DFT results

crystal & space group & functional & result \\
\hline
rutile-type RuO₂(110) on top of B1 MgO(100) & - & r2SCAN+rVV10 & shortest film–substrate distance 2.07 Å; interfacial dipole shift 1.28 eV \\
Ni₂Fe₃CrP₆O₂₄ & R3 & r2SCAN+U & number of 3d electrons per nickel atom in filled states 8.2; centroid of the occupied Ni 3d PDOS (E_VBM = 0) -2.83 eV; number of 3d electrons per iron atom in filled states 5.6; centroid of the occupied Fe 3d PDOS (E_VBM = 0) -5.56 eV; number of 3d electrons per chromium atom in filled states 3.9; centroid of the occupied Cr 3d PDOS (E_VBM = 0) -3.65 eV \\